DFT results

Ba3NbF10 [Cmcm]; HSE; largest unsigned sphere-projected magnetic moment among niobium sites 0.51 μB
CBiO3 [R-3m], ultrathin sheet, 1 layer; LDA; cleavage energy Ecl 0.3 J m-2
SmTl [P4/mmm]; r²SCAN; free-carrier plasma frequency 4.13 eV; Fermi velocity vF (rms) 5.67 ×10⁵ m/s; product of electrical resistivity ρ and carrier mean free path λ 20.1 ×10⁻¹⁶ Ω m²; lowest plasma frequency ωp 3.38 eV; largest principal plasma frequency 4.46 eV; product of resistivity and electron mean free path along the most favourable axis 17.5 ×10⁻¹⁶ Ω m²
Mg4B6O12Se [I-43m]; r²SCAN; calculated Eg 6.1 eV
Ba4CaLa3Te8 [R-3m]; r2SCAN+rVV10; density of states at the Fermi energy including spin-orbit interaction 0.42 per eV per atom
Pb6(BP4O16)(PO4) [P-4]; r²SCAN; E above hull 0.0 meV per atom; E_coh 5.17 eV atom⁻¹; density 6.12 g/cc; formation energy with SOC -2.079 eV atom⁻¹
NaPaBr6 [C2/m]; r2SCAN+rVV10; E above hull 0.0 meV per atom; E_coh 3.75 eV atom⁻¹; density 4.51 g/cc; formation energy with SOC -1.649 eV atom⁻¹
ErFe2Ge2 [I4/mmm]; r²SCAN; K0 116 GPa
BaSrSi(101) [Pnma], Ba-terminated, with Si beneath; r²SCAN; displacement of surface barium atoms away from the middle of the slab 0.21 Å
C10H6O2S2 [P2_1/c]; r2SCAN+rVV10; distance between the nearest carbon and hydrogen atoms 1.08 Å; distance between the nearest carbon and oxygen atoms 1.23 Å; closest C–C contact distance 1.38 Å; distance between the nearest carbon and sulfur atoms 1.70 Å
P6_3/mmc BN(0001)/P2_1/c LaVO4(011) stack; r2SCAN+rVV10; work of interfacial separation 0.23 J m-2; shortest nearest-neighbor distance across the interface 2.53 Å; dipole potential step across the interface -0.22 eV
LuTe2 [P-3m1]; r2SCAN+D4; formation energy from the elements -1.1 eV atom⁻¹
CdAlSbTe [Pmn2_1]; r²SCAN; density 5.05 g/cc; formation energy with respect to competing phases 8 meV per atom; E_coh 2.78 eV atom⁻¹
Pb0.125Cd0.875S [P6_3mc], random substitutional alloy; r2SCAN+rVV10 (remark: The cell didn't keep the structure that is given, since its atoms moved up to 1.0 Å from their sites, so its values are those of a distorted form); formation energy from the elements -0.7 eV atom⁻¹
Mo4Co3Ni3 [P3m1]; N12 (remark: doubtful: it includes the strain energy of another functional's geometry); formation energy from the elements 0.2 eV atom⁻¹
ZnGa2SSe3 [P1], neutral Se vacancy (site 1 of 3), 35-atom cell, from the pure elements; vdW-DF (remark: doubtful: it includes the strain energy of another functional's geometry); energy of formation 2.0 eV
K4Na2TeO6 [P2_1/c], conduction electrons; HSE06 with spin–orbit coupling; (S²σ/τ)_max at T = 300 K 2.8 ×10¹⁰ W/(m K² s); (S²σ/τ)_max at T = 600 K 7.6 ×10¹⁰ W/(m K² s); (S²σ/τ)_max at T = 900 K 14 ×10¹⁰ W/(m K² s)
MnSnF4 [I41md]; r2SCAN with spin–orbit coupling; magnetocrystalline anisotropy constant 0.062 MJ/m³; MAE 0.037 meV per magnetic atom
Hf2IrPd [Cmcm]; r²SCAN; reflectance (λ = 450 nm) 41 %; reflectance (λ = 550 nm) 47 %; reflectance (λ = 633 nm) 52 %; reflectance (λ = 650 nm) 52 %
Rh2Ir [P-3m1]; r²SCAN; CIELAB lightness 92; a* -1; CIELAB b* (+ yellow, − blue) 3; chroma (C*ab) 3
CuBe2CoO4 [I-4]; r2SCAN+U; r2SCAN+U BTE phonon MFP at 50% thermal conductivity accumulation at 300 K 87.8 nm; four-phonon scattering fraction for heat-carrying modes at 300 K from the Boltzmann transport equation with r2SCAN+U 6.8 %
C18H18O2 [P-1]; HSE; calculated Eg 4.4 eV
BaSrCa2 [Cm]; r²SCAN; E_coh 1.96 eV atom⁻¹; density 2.45 g/cc
PNO [I2_12_12_1]; SevenNet-l3i5 (machine-learned potential); K0 48 GPa [experimental value: PNO (cristobalite-type, I-42d): bulk modulus = 83 GPa (298 K, nonhydrostatic compression, Birch-Murnaghan fit spanning a subtle transition at 12-20 GPa, synchrotron X-ray diffraction)]
InGa3Sn [P-1]; r²SCAN; elastic constant C44 24.0 GPa; elastic constant C55 20.5 GPa; elastic constant C66 16.2 GPa; elastic constant C14 -6.2 GPa; elastic constant C15 -0.3 GPa; elastic constant C16 -2.5 GPa
ZrAuAl [F-43m]; PBEsol on HSE06 bands with spin–orbit coupling; one-third of the trace of the electron mobility tensor at 300 K 467.0 cm²/Vs; electron mobility at 300 K averaged over directions in the strained plane 467.0 cm²/Vs; μe at 300 K (⊥ strained plane) 467.0 cm²/Vs; hole mobility μh at 300 K (averaged over directions) 766.9 cm²/Vs; average hole drift mobility in the plane of strain at 300 K 766.9 cm²/Vs; p-type carrier mobility at 300 K, perpendicular to the plane of applied strain 766.9 cm²/Vs
KY(SO4)2 [R-3]; r²SCAN; calculated minimum direct energy gap 6.49 eV
Cu4Bi2O [I4/mmm]; r2SCAN+rVV10; formation energy from the elements 0.0 eV atom⁻¹
K8I3BrCl4 [R-3m]; r2SCAN+rVV10; formation energy from the elements -2.0 eV atom⁻¹
Ba2NiTe4O10Cl2 [P-1]; r2SCAN+U; electron density-of-states effective mass 3.1 m_e; effective conduction band density of states (300 K) 1.4e+20 cm⁻³; gap to the next-higher conduction band in the same spin channel 0.09 eV; hole eff. mass 27 m_e; effective hole mass for density of states calculations 9.6 m_e; effective density of states at the valence band edge at 300 K 7.5e+20 cm⁻³
Ba2Sb2O7 [Imma]; MACE-MPA-0 (machine-learned potential); formation energy from the elements -2.2 eV atom⁻¹
BaYAuTe2Se [Cmcm], conduction electrons; r2SCAN with spin–orbit coupling (remark: The undoped crystal's own electrons and holes change the coefficient by 10 μV/K or more up to 10¹⁸ per cm³ at 900 K, and the second set's often at heavier doping and lower temperature too. Those values hang on the gap, and on giving electrons and holes the same relaxation time. r2SCAN usually makes a gap too narrow. HSE06 gives these bands a gap of 1.18 eV); Seebeck coefficient S at T = 900 K and doping concentration 1e+18 cm⁻³ -529 μV K⁻¹; Seebeck coefficient S at T = 900 K and doping concentration 1e+19 cm⁻³ -416 μV K⁻¹; Seebeck coefficient S at T = 900 K and doping concentration 1e+20 cm⁻³ -229 μV K⁻¹; Seebeck coefficient S at T = 900 K and doping concentration 1e+21 cm⁻³ -84 μV K⁻¹